Q: What does HSE06 + SOC give for electrons in SnAgSbS4 [Imma]?
A: The Seebeck coefficient (1e+18 cm⁻³ doping, 300 K) is -348 uV/K, the Seebeck coefficient (1e+19 cm⁻³ doping, 300 K) is -164 uV/K and the Seebeck coefficient (1e+20 cm⁻³ doping, 300 K) is -58 uV/K.

Q: What does r2SCAN+U give for Cr4Cu2CaBa4F28 [C2]?
A: The fluorine 2p occupation number per atom is 5.7 and the occupied F 2p band centre relative to the VBM is -3.66 eV.